Within M06-SX, GeSi₃C₃Sn (space group P3m1, no. 156) (-2% uniaxial strain parallel to [0001]) is found to have a density of states within about 0.4 eV of the Fermi level of 0.070 states/eV per atom.
Within r2SCAN, Pd_{Pt} in L12 Pt₃Ag (space group Pm3̄m, no. 221) (1 of 24 replaced) is found to have a density of states within about 0.4 eV of the Fermi level of 0.808 states/eV per atom.
La2PtCuGe4 (space group C2) was studied in SOGGA, where its density of states within about 0.4 eV of the Fermi level equals 0.360 states/eV per atom.
Zn substituting for Au in Ni4AuIn (space group F-43m) (1 in 4) was studied in r2SCAN-L (remark: not the ground state; doubtful), where its density of states within about 0.4 eV of the Fermi level equals 1.071 states/eV per atom.
In₂Al₂P₃Sb (space group R3m, no. 160) was studied in PBEsol, where its density of states within about 0.4 eV of the Fermi level equals 0.106 states/eV per atom.
Within PBEsol, Zn_{Ag} in intermetallic AgCu₄AuSn₂ (space group Amm2, no. 38) (1 of 4 replaced) is found to have a density of states within about 0.4 eV of the Fermi level of 0.262 states/eV per atom.
Within optB86b-vdW, magnesium ruthenium oxide (MgRuO₄) (space group Pnc2, no. 30) is found to have a density of states within about 0.4 eV of the Fermi level of 0.645 states/eV per atom.
C_{B} in lanthanum osmium boride (LaOs₂B₂) (space group Fddd, no. 70) (1 of 12 replaced) was studied in HSE06, where its density of states within about 0.4 eV of the Fermi level equals 0.267 states/eV per atom.
Ag₂In₄Ni₂BiSb₃ (space group C2, no. 5) was studied in r2SCAN+rVV10, where its density of states within about 0.4 eV of the Fermi level equals 0.436 states/eV per atom.
Sc substituting for Zr in Zr3PtNiAuZn3 (space group P3) (1 in 9) was studied in r2SCAN+SOC, where its density of states within about 0.4 eV of the Fermi level equals 0.567 states/eV per atom.
Within r2SCAN, titanium tantalum molybdenum carbide (Ti₂TaMoC₃) (space group P1̄, no. 2) (-1% equibiaxial strain in (010)) is found to have a density of states within about 0.4 eV of the Fermi level of 0.411 states/eV per atom, an energy relative to the unstrained cell of 3.337 meV/atom and a mean in-plane stress, positive in tension of -4.677 GPa.
Within LDA, barium strontium nickel sulfide (BaSrNi₂S₆) (space group P6̄m2, no. 187) (superlattice with a 1 + 1 repeat) (remark: doubtful: the average over energy may be far from the value at the Fermi level itself, and can even change the other way) is found to have a density of states within about 0.4 eV of the Fermi level of 0.537 states/eV per atom.
intermetallic Cr₂Ru₃Rh₃Zn₄ (space group Pmmm, no. 47) (superlattice with a 1 + 1 repeat) was studied in PBEsol, where its density of states within about 0.4 eV of the Fermi level equals 0.917 states/eV per atom, its spin polarisation near the Fermi level equals 18.18 % and its largest spin moment on one atom equals 1.204 μB.
Within r2SCAN+D3(BJ), HfSn₃S₄Se₂Te₂ (space group Cm, no. 8) is found to have a density of states within about 0.4 eV of the Fermi level of 0.192 states/eV per atom.
Within LDA, intermetallic GaMnIr₂ (space group P4/mmm, no. 123) (parallel magnetic moments) is found to have a density of states within about 0.4 eV of the Fermi level of 0.460 states/eV per atom and a largest spin moment on one atom of 3.283 μB.
Mn_{Pd} in intermetallic TaPd₂ (space group Immm, no. 71) (1 of 18 replaced) was studied in PBEsol, where its density of states within about 0.4 eV of the Fermi level equals 0.638 states/eV per atom, its spin polarisation near the Fermi level equals -8.32 %, its net spin moment of the cell equals 3.243 μB and its largest spin moment on one atom equals 3.148 μB.
Sb_{Si} (next to 3 Co, 5 Sc and 1 Si) in scandium cobalt silicide (Sc₃Co₂Si₃) (space group Cmcm, no. 63) (1 of 18 replaced) was studied in HSE06, where its density of states within about 0.4 eV of the Fermi level equals 0.370 states/eV per atom.
Within WC, intermetallic BaMg₂Ga₆ (space group Immm, no. 71) is found to have a density of states within about 0.4 eV of the Fermi level of 0.325 states/eV per atom.
Within PBEsol, Al_{Ru}⁰ in intermetallic RuPt₄Cu₂Al (space group P4/mmm, no. 123) (32-atom simulation cell) is found to have a density of states within about 0.4 eV of the Fermi level of 0.806 states/eV per atom.
Within MS-PBEl, intermetallic Pd₃Pt₃Al₈ (space group P2/m, no. 10) is found to have a density of states within about 0.4 eV of the Fermi level of 0.268 states/eV per atom.
Ti_{Sc} in intermetallic Mg₂ScPd (space group Cmcm, no. 63) (1 of 6 replaced) was studied in HSE06, where its density of states within about 0.4 eV of the Fermi level equals 0.546 states/eV per atom.
Within r2SCAN, Fe_{Mn} (site 1 of 2) in manganese germanide (Mn₃Ge) (space group I4/mmm, no. 139) (1 of 24 replaced) is found to have a density of states within about 0.4 eV of the Fermi level of 0.552 states/eV per atom, a spin polarisation near the Fermi level of -23.67 %, a net spin moment of the cell of 10.66 μB and a largest spin moment on one atom of 3.734 μB.
Within r2SCAN, Ti_{Sc} (next to 2 Cu and 10 Si) in scandium copper silicide (Sc₂CuSi₃) (space group Fmmm, no. 69) (1 of 12 replaced) is found to have a density of states within about 0.4 eV of the Fermi level of 0.325 states/eV per atom.
Within HSE06, intermetallic Zr₃RuRh₂ (space group P4/mmm, no. 123) is found to have a density of states within about 0.4 eV of the Fermi level of 0.618 states/eV per atom.
Within r2SCAN+SOC, zirconium titanium tantalum nitride (Zr₃Ti₂TaN₆) (space group C2/m, no. 12) is found to have a density of states within about 0.4 eV of the Fermi level of 0.387 states/eV per atom.
C_{S} in yttrium tin sulfide (Y₅SnS₄) (space group I4/m, no. 87) (1 of 12 replaced) was studied in HSE06, where its density of states within about 0.4 eV of the Fermi level equals 0.278 states/eV per atom.
uranium vanadium carbide (UVC₂) (space group Pnma, no. 62) was studied in rMS-RPBEl, where its density of states within about 0.4 eV of the Fermi level equals 0.975 states/eV per atom.
D024 ZrPt3 (space group P63/mmc) was studied in r2SCAN, where its density of states within about 0.4 eV of the Fermi level equals 0.192 states/eV per atom.
Within PBEsol, Si substituting for Ge (site 3 of 3) in Sr2Pt3ZnGe4 (space group C222) (1 in 12) is found to have a density of states within about 0.4 eV of the Fermi level of 0.419 states/eV per atom.
Tl substituting for Al in Co2AlSi2 (space group P-3m1) (1 in 6) was studied in SOGGA, where its density of states within about 0.4 eV of the Fermi level equals 0.341 states/eV per atom.
intermetallic TiZr₆Bi (space group P3, no. 143) was studied in HSEsol, where its density of states within about 0.4 eV of the Fermi level equals 1.076 states/eV per atom.
Within SOGGA, Bi_{Ge} in scandium germanide (Sc₂Ge) (space group P4/nmm, no. 129) (1 of 8 replaced) is found to have a density of states within about 0.4 eV of the Fermi level of 0.894 states/eV per atom.